Y$_{3}$GaS$_{6}$ [Cmc2$_{1}$], holes by HSE06 + SOC => highest power factor over relaxation time (with a coefficient of at least 100 microvolt per K, 300 K) 9.6 ×10¹⁰ W/(m K² s)
Sr2Zn2O2SeS [P3m1], electrons by HSE06 + SOC => highest power factor over relaxation time (300 K) 2.3 ×10¹⁰ W/(m K² s), highest power factor over relaxation time (600 K) 6.5 ×10¹⁰ W/(m K² s), highest power factor over relaxation time (900 K) 11 ×10¹⁰ W/(m K² s)
Ba$_{2}$GeP$_{2}$ [P2$_{1}$/c], holes by r2SCAN + SOC (remark: The undoped crystal's own electrons and holes change the coefficient by 10 μV/K or more up to 10¹⁸ per cm³ at 600 K and up to 10¹⁹ at 900 K, and the second set's often at heavier doping and lower temperature too. Those values, of which some even have their sign reversed, hang on the gap, and on giving electrons and holes the same relaxation time. r2SCAN usually makes a gap too narrow. HSE06 gives these bands a gap of 0.94 eV) => highest power factor over relaxation time (300 K) 7.6 ×10¹⁰ W/(m K² s), highest power factor over relaxation time (600 K) 17 ×10¹⁰ W/(m K² s), highest power factor over relaxation time (900 K) 20 ×10¹⁰ W/(m K² s)
Sr2RhTaO6 [I4/m], electrons by r2SCAN + SOC => highest power factor over relaxation time (300 K) 16 ×10¹⁰ W/(m K² s), highest power factor over relaxation time (600 K) 45 ×10¹⁰ W/(m K² s), highest power factor over relaxation time (900 K) 76 ×10¹⁰ W/(m K² s)
Y$_{2}$Ti$_{2}$O$_{5}$Se$_{2}$ [I4/mmm], holes by HSE06 + SOC => highest power factor over relaxation time (with a coefficient of at least 100 microvolt per K, 600 K) 7.8 ×10¹⁰ W/(m K² s)
LiSbF$_{4}$ (lithium tetrafluoroantimonate) [P2$_{1}$3], conduction electrons by r2SCAN + SOC => highest power factor over relaxation time (300 K) 16 ×10¹⁰ W/(m K² s), highest power factor over relaxation time (600 K) 18 ×10¹⁰ W/(m K² s), highest power factor over relaxation time (900 K) 16 ×10¹⁰ W/(m K² s)
AgPt2Se3 [P-3m1], electrons by r2SCAN + SOC (remark: The undoped crystal's own electrons and holes change the coefficient by 10 μV/K or more up to 10¹⁸ per cm³ at 300 K, up to 10¹⁹ at 600 K and up to 10²⁰ at 900 K, and the second set's often at heavier doping and lower temperature too. Those values hang on the gap, and on giving electrons and holes the same relaxation time. r2SCAN usually makes a gap too narrow. HSE06 gives these bands a gap of 0.55 eV) => highest power factor over relaxation time (300 K) 21 ×10¹⁰ W/(m K² s), highest power factor over relaxation time (600 K) 61 ×10¹⁰ W/(m K² s), highest power factor over relaxation time (900 K) 93 ×10¹⁰ W/(m K² s)
ZnIr2S4 [Fd-3m], electrons by r2SCAN + SOC (remark: The undoped crystal's own electrons and holes change the coefficient by 10 μV/K or more up to 10¹⁸ per cm³ at 900 K, and the second set's often at heavier doping and lower temperature too. Those values hang on the gap, and on giving electrons and holes the same relaxation time. r2SCAN usually makes a gap too narrow. HSE06 gives these bands a gap of 2.13 eV) => highest power factor over relaxation time (300 K) 30 ×10¹⁰ W/(m K² s), highest power factor over relaxation time (600 K) 87 ×10¹⁰ W/(m K² s), highest power factor over relaxation time (900 K) 140 ×10¹⁰ W/(m K² s)